DFT results

Formula  Space group  Functional  Result
FeCr8Mo7F48  R-3  DFT-r2SCAN  cell volume V (hexagonal axes, 192 atoms) 2444 Å³
RbSbO2  C2/c, no. 15  DFT-r2SCAN  unit-cell volume (16 atoms) 336.7 Å³
sodium iodide (NaI)  Fm-3m, no. 225  PET-OMAD-S (machine-learned potential)  cell volume V 263.2 Å³; number of atoms in the cell 8
ErScZr2Ru4  P4/mmm  DFT-r2SCAN  volume of the unit cell (8 atoms) 138.7 Å³
Ba2InSe4  P2_1/c, no. 14  r2SCAN+rVV10  unit cell volume (56 atoms) 1768 Å³; volume per atom 31.58 Å³
gallium(III) phosphide (GaP)  -  PET-OMAD-S (machine-learned potential)  volume of the conventional unit cell (Z = 4) 160.8 Å³
Cs2MgI4  I4/mmm, no. 139  LAK  unit cell volume 658.7 Å³; number of atoms in the cell 14
TlPd2Se3  P-3m1  r2SCAN+rVV10  volume of the conventional unit cell 270.1 Å³; number of formula units Z 2
NaTlNpF6  P-31c, no. 163  r2SCAN+U  volume of the unit cell 360.7 Å³; number of formula units Z 2; volume per atom 20.04 Å³
ZnSCl  P2_1/m, no. 11  r2SCAN+D3(BJ)  cell volume V 112.4 Å³; number of atoms in the cell 6
Li3MoO4  Pmmn  DFT-r2SCAN  cell volume V (16 atoms) 163.5 Å³; volume per atom 10.22 Å³
KV2O4(IO3)3  Ima2, no. 46  vdW-DF3-opt2  cell volume 1107 Å³; number of formula units Z 4
InNiSb  F-43m  MS2  unit cell volume (Z = 4) 233.9 Å³; volume per atom 19.49 Å³
Hf5C2N3  R-3m, no. 166  DFT-PBE  unit-cell volume (hexagonal axes, 30 atoms) 363.5 Å³
CeTiO2S  P4/mmm, no. 123  MACE-MPA-0 (machine-learned potential)  conventional cell volume (5 atoms) 73.82 Å³
K2Cu2SnO4  C2/c  DFT-r2SCAN  volume of the conventional unit cell 709.2 Å³; number of formula units Z 4
delta-ZrH2  Fm-3m  DFT-PBE  volume of the conventional unit cell (12 atoms) 110.7 Å³; volume per atom 9.221 Å³
Hf3NbO8  P-4m2  DFT-r2SCAN  cell volume V (Z = 1) 130.1 Å³
Sr2ZnSn2OS6  P-42_1m, no. 113  AM05  unit cell volume (24 atoms) 591.8 Å³
CGeSi  P3m1, no. 156  DFT-PBEsol  volume of the unit cell (Z = 4) 168.3 Å³; volume per atom 14.03 Å³
wolfram (W)  -  DFT-r2SCAN  unit cell volume 31.45 Å³; number of atoms in the cell 2
Mn2Al9  C2/m  DFT-r2SCAN  cell volume V (Z = 2) 327.6 Å³
face-centered cubic magnesium metal  -  DFT-r2SCAN  unit cell volume 90.23 Å³; number of atoms in the cell 4
Be8S7O  Imm2, no. 44  DFT-PBEsol  unit cell volume 439.1 Å³; number of formula units Z 2; volume per atom 13.72 Å³
sphalerite (zinc(II) sulfide)  -  DFT-r2SCAN  volume of the unit cell 156.6 Å³; number of atoms in the cell 8
RbO3Br  R3m, no. 160  DFT-PBEsol  cell volume V (hexagonal axes, Z = 3) 264.6 Å³
Sr2Pr5Pt7  Cmcm  r2SCAN+rVV10  unit cell volume (56 atoms) 1380 Å³; volume per atom 24.65 Å³
Fe4Co3Pt2  Imm2, no. 44  PET-OMat-S (machine-learned potential)  unit-cell volume 225.1 Å³; number of atoms in the cell 18; volume per atom 12.50 Å³
Cs2AgCl  P4/mmm, no. 123  DFT-r2SCAN  unit cell volume 157.2 Å³; number of formula units Z 1
Zr3Se2  I4/mmm, no. 139  HSE06+D3(BJ)  cell volume V 200.1 Å³; number of atoms in the cell 10
FeCo2Ni  R3m, no. 160  PET-OMat-S (machine-learned potential)  cell volume (hexagonal axes, Z = 3) 132.4 Å³
RaHgPb  P6_3mc, no. 186  DFT-r2SCAN  unit cell volume (Z = 2) 227.0 Å³